First-principles data

When Cs2PtS2 (cesium platinum sulfide) (space group Immm, no. 71) is calculated with HSE12s+SOC, the unit-cell volume is 291.3 Å³ and the number of formula units Z is 2.
We ran DFT (PBEsol) on SrBa2PbTeSe3 (space group Pm, no. 6) and found that its volume of the unit cell (8 atoms) is 268.6 Å³.
We ran r²SCAN+rVV10 on RbAu3Se2 (rubidium gold selenide) (space group P-3m1, no. 164) and found that its unit cell volume is 167.0 Å³ and its number of formula units Z is 1.
We ran HSE06 hybrid DFT on Mg2LuTaO6 (space group R3) and found that its cell volume V (hexagonal axes, Z = 3) is 344.3 Å³ and its volume per atom is 11.48 Å³.